First-principles data

Crystal  Space group  Case  Functional  Remark  Result
Tb3GaTe2  Immm  -  Boltzmann equation in the hybrid HSE06  without scattering by electrons; metallic, and in good metals electrons carry most of the heat; the lattice part leaves out scattering by electrons, so may be too high  ratio of the best direction's lattice thermal conductivity to the worst's at 300 K by the Boltzmann equation in HSE06 1.24; lattice thermal conductivity in HSE06 at 300 K in the worst direction 9.90 W/(m K); mean lattice thermal conductivity at 300 K by the Boltzmann equation in HSE06 10.92 W/(m K)
CuAlTe0.75Se1.25  I-42d  random alloy  DFT-HSE06  -  calculated band gap with spin-orbit coupling 1.96 eV; calculated gap bowing 1.18 eV
melt-quenched amorphous SiBC (atomic ratio Si:B:C = 21:35:44, 2.629 g/cc)  -  -  DFT-r2SCAN  a learned potential made the glass  static dielectric constant 12.294
LiCrSnS4  Imma  -  DFT-r2SCAN  -  formation energy -1.0 eV per atom
TaWB  Cmcm  -  DFT-r2SCAN  -  bulk modulus 309 GPa
CrTiF6  R-3  -  DFT-PBEsol  -  density of states within about 0.2 eV of the Fermi level 0.393 states/eV per atom; spin polarisation near the Fermi level 99.91 %; largest spin moment on one atom 3.192 μB
Ca3Ni2Ga4  C2/m  -  DFT-r2SCAN  -  states at the Fermi level per eV per atom of its element (Ca 3d) 0.33; states at the Fermi level per eV per atom of its element (Ni 3d) 0.47; states at the Fermi level per eV per atom of its element (Ga 4s) 0.042; states at the Fermi level per eV per atom of its element (Ga 4p) 0.48
ordered Hf0.5Ti0.5N  P4/mmm  Al in dilute solid solution  DFT-r2SCAN  it replaces Ti; with a chemical potential of -2.13 eV for the replaced atom  heat of solution from its element -0.42 eV
C22H34I6N2Pd2  P-1  -  r2SCAN+rVV10  -  electrons per atom (filled shells, N 2p) 2.5; band centre from the valence band top (filled shells, N 2p) -6.72 eV; electrons per atom (filled shells, H 1s) 0.7; band centre from the valence band top (filled shells, H 1s) -5.68 eV; electrons per atom (filled shells, Pd 4d) 9.2; band centre from the valence band top (filled shells, Pd 4d) -1.78 eV
MgTiRuRh  F-43m  -  DFT-r2SCAN  -  reflectance (450 nm) 53 %; reflectance (550 nm) 51 %; reflectance (633 nm) 47 %; reflectance (650 nm) 48 %
BaTiSnO5  Pbam  spin-restricted  DFT-r2SCAN  -  formation energy -2.7 eV per atom
YAg6Si2  P4/mmm  -  DFT-r2SCAN  -  shear modulus 35.6 GPa; Young's modulus 95.7 GPa; Poisson ratio 0.35; density 8.16 g/cm³; hydrostatic bulk modulus 103 GPa; universal anisotropy index 0.60
Sr2CaSnTe4  P2/m  -  PET-OMat-S (machine-learned potential)  -  lowest optical phonon at the zone centre (negative if imaginary) 43.06 cm⁻¹; mean lattice thermal conductivity at 300 K 2.281 W/(m K); mean lattice thermal conductivity at 300 K with a single isotope of each element 2.306 W/(m K)
ZrNi2P2  I4/mmm  -  BEEF-vdW  without LO-TO splitting  highest zone-center phonon frequency 429 cm⁻¹
SrSiNbVO8  P3  -  PBEsol+U  -  calculated smallest direct gap 3.226 eV
interface between Cu (111) and spinel-type MgGa2O4 (001)  -  -  r2SCAN+rVV10 with HSE06 band edges  -  electron barrier 1.76 eV
cubic Ca3SnO (100) with a cubic Ca3BiN (100) overlayer, lattice match 2  -  -  r2SCAN+rVV10 with HSE06 band edges  -  valence offset (film less substrate) -0.667 eV; conduction offset (film less substrate) -0.199 eV
Y4AsPSe2  P2/m  -  DFT-r2SCAN  -  plasma energy 4.5 eV; root mean square Fermi speed 0.73 ×10⁶ m/s; coupling weighted logarithmic mean phonon energy 18 meV; coupling weighted root mean square phonon energy 20 meV; lambda times mean square phonon energy 120 meV²; phonon energy below which half of lambda lies 18 meV
Ba2PaPuO6  P2_1/c  -  r2SCAN shifted to the HSE06 gap  -  refractive index at 589 nm (at 19° from c) 2.06; refractive index at 589 nm (along b) 2.09; refractive index at 589 nm (at 16° from a) 2.10
NiSi(001) contact to Si(001) with antimony substituted for silicon at the interface  -  1.12·10¹⁴ at./cm²  DFT-r2SCAN  a lone dopant may differ; an idealized interface; this method failed its lab check  electron barrier 0.49 eV; hole barrier 0.29 eV
Pd2TlTe  Pmma  -  r2SCAN+rVV10  -  volume 21 Å³ per atom
CoMnAlO4  P4_122  -  r2SCAN+U  -  largest spin moment within a sphere 3.96 μB; best other order less best altermagnet -11 meV per magnetic atom
Pd2Bi  Cmc21  on the lattice of Pd2Sb  MACE-MPA-0 (machine-learned potential)  -  shear modulus (Hill average) 24.45 GPa; Young's modulus (Hill average) 69.83 GPa; Poisson's ratio (Hill average) 0.428; longitudinal speed of sound in a polycrystal 3.885 km/s; transverse speed of sound in a polycrystal 1.376 km/s; elastic Debye temperature 177.4 K
Fm-3m Au(110) on P4mm PbTiO3(100)  -  -  r2SCAN+rVV10  -  shortest distance across 2.32 Å; interface dipole 1.53 eV
C2/m HgCdO2(010) on P63/mmc MoSe2(0001)  -  -  r2SCAN+rVV10  -  work of separation 0.409 J/m²; shortest distance across 3.03 Å; interface dipole 0.148 eV
(100) Ba2CdSb2 surface  Cmc2_1  film thickness 7.3 Å  r2SCAN+SOC  doubtful: it includes the strain energy of another functional's geometry  surface energy 0.7 J/m²
CdN6  C2  -  DFT-r2SCAN  -  lowest optical phonon at the zone centre (negative if imaginary) 52.20 cm⁻¹
cubic GaSb (110)/monoclinic Cu2GeS3 (010) interface  -  -  r2SCAN+rVV10  -  work of separation 0.747 J/m²; shortest distance across 2.30 Å; interface dipole -0.854 eV
Ba2Sr2Zn3Si5  P-6m2  -  DFT-r2SCAN  -  quadrupole coupling size (Sr) 10.4 MHz; highest NQR line (Sr) 1.73 MHz
lead(II) zirconate  Amm2  -  DD-RSH-CAM with spin-orbit coupling  -  calculated band gap 4.0 eV
Cu2Zn3(AsO4)4  P1  -  r2SCAN shifted to the HSE06 gap  -  refractive index at long wavelengths 2.11; electronic permittivity 4.45; refractive index at 589 nm 2.57; birefringence at long wavelengths 0.555; birefringence at 589 nm 1.264; onset of direct absorption at 1 per μm 2.13 eV
Ta2CN  P-6m2  -  PET-OMAD-S (machine-learned potential)  -  formation energy -0.8 eV per atom